Simulation summary

We ran r2SCAN+rVV10 on Ra3Cd2O3S2 (space group R3m) and found that its energy of formation is -2.0 eV/atom. When Cd2ZnS2Se (space group P3m1) is calculated with HSE06@PBE, the calculated band gap is 1.9 eV. We ran vdW-DF-cx on a two-dimensional crystal of MoSeTe (space group P-3m1) (4 layers thick) and found that its cleavage energy is 0.4 J/m2. We ran r²SCAN on Mg3In2N4 (space group C2) and found that its net moment is 0.0 μB/atom. We ran HSE on RbCaCoH6 (space group F-43m) and found that its calculated least direct gap is 4.30 eV. When CsAu3S2 (space group P-3m1) is calculated with HSE, the calculated least direct gap is 2.70 eV. When a two-dimensional crystal of PdTiMoSe6 (space group Cm) (1 monolayer) is calculated with PBE+D3(BJ), the mean distance to the nearest neighbour is 2.512 Å, the height between the outermost atoms is 3.924 Å, the lattice constant a is 3.244 Å and the lattice constant b is 18.51 Å. We ran r2SCAN+rVV10 on LiMn4P3 (space group I-4m2) and found that its net moment is 0.0 μB/atom. When CdHgTe2 (space group P3m1) is calculated with GGA-PBEsol, the shear modulus (Hill average) is 13.29 GPa, the Young's modulus (Hill average) is 36.04 GPa, the elastic constant C11 is 60.63 GPa, the elastic constant C12 is 35.41 GPa, the elastic constant C13 is 28.03 GPa and the elastic constant C33 is 70.81 GPa. We ran r2SCAN+rVV10 on TiOBr2 (110) (space group C2/m) and found that its surface energy is 0.3 J/m2. When HfAuAl (space group P-6m2) is calculated with r²SCAN, the density is 12.22 g/cm³, the cohesive energy is 5.05 eV/atom and the states at Fermi level is 0.24 per eV per atom. We ran r²SCAN on gamma-MoC (space group P-6m2) and found that its volume is 10 Å³/atom.